Simulation summary

compound, space group, functional, result
TiFe2Si, Fm-3m, vdW-DF2, volume of the conventional unit cell 193.4 Å³; number of atoms in the cell 16
Ba₉SrTi₁₀O₃₀, No. 75, r2SCAN+rVV10, unit cell volume 635.0 Å³; number of formula units Z 1
magnesium germanium nitride, No. 160, optB88-vdW, "conventional cell volume (hexagonal axes, 12 atoms) 150.4 Å³"
Ta₅Si₃N, No. 193, PBEsol, unit cell volume (Z = 2) 254.7 Å³
SrZrAsPO8, Cm, r2SCAN, unit-cell volume 347.3 Å³; number of formula units Z 2; volume per atom 14.47 Å³
HoTeI, No. 59, r2SCAN+rVV10, unit cell volume (Z = 2) 225.7 Å³; volume per atom 37.61 Å³
rock-salt zirconium monocarbide, -, PBE, volume of the unit cell 104.5 Å³; number of atoms in the cell 8; volume per atom 13.07 Å³
In₂CrO₃, No. 14, r2SCAN+U, conventional cell volume 1084 Å³; number of formula units Z 12
tantalum metal, No. 194, r2SCAN+D3(BJ)+SOC, unit cell volume (12 atoms) 219.6 Å³
Ca₄GeBr₄, No. 215, PBE+D3(BJ), unit-cell volume (Z = 1) 314.2 Å³
VZr₂Se₅S, No. 8, r2SCAN+D3(BJ), unit cell volume 421.0 Å³; number of formula units Z 2; volume per atom 23.39 Å³
ZrAuAgZn, No. 44, PET-OMat-S (machine-learned potential), volume of the conventional unit cell 144.4 Å³; number of formula units Z 2
CrIr₅As, No. 123, PBEsol, unit cell volume (7 atoms) 101.7 Å³
scheelite lanthanum niobate, -, MACE-MPA-0 (machine-learned potential), unit cell volume 348.6 Å³; number of atoms in the cell 24
davidlloydite (Zn₃(AsO₄)₂·4H₂O), -, r2SCAN, volume of the unit cell 243.2 Å³; number of formula units Z 1; volume per atom 9.730 Å³
Rh₂CoSb, No. 139, SevenNet-l3i5 (machine-learned potential), volume of the conventional unit cell 118.8 Å³; number of atoms in the cell 8
HZO, No. 115, PBEsol, unit cell volume (6 atoms) 65.66 Å³
Pt2Co5Ni3, P3m1, r2SCAN, unit cell volume (Z = 1) 119.0 Å³; volume per atom 11.90 Å³
CdHgSe₂, No. 8, HSE06, unit-cell volume 468.8 Å³; number of atoms in the cell 16; volume per atom 29.30 Å³
TaTiNbAu, No. 99, r2SCAN, volume of the conventional unit cell 69.68 Å³; number of atoms in the cell 4
LaWFe, No. 74, PBEsol, conventional cell volume 216.7 Å³; number of formula units Z 4; volume per atom 18.05 Å³
La12Ni6Ga, Im-3, r2SCAN, cell volume (Z = 2) 1048 Å³
Ni9O10, Pmmm, r2SCAN+U, unit cell volume 178.4 Å³; number of formula units Z 1
AlB2-type zirconium diboride, No. 191, "PET-OMATPES (a learned potential that was trained on r2SCAN), at its own relaxed structure and not DFT's", volume of the conventional unit cell (Z = 1) 30.90 Å³